First-principles data

Formula  Space group  Functional  Oxygen vacancy migration energy for three-dimensional diffusion [eV]
NiGeB2O6  R-3, rhombohedral  r2SCAN+U (on a learned potential's structures, which DFT didn't relax again where its forces were small, with any size correction from that potential's own relaxations)  1.34